DFT results

Task: estimate the DFT-r2SCAN result for Sr$_2$AlBiO$_6$ in Fm-3m, cubic.
Answer: cell volume 503.2 Å³ and number of formula units Z 4

Q: What does optB88-vdW give for magnesium dicarbide in P4$_2$/mnm, tetragonal?
A: The cell volume V is 77.77 Å³, the number of atoms in the cell is 6 and the volume per atom is 12.96 Å³.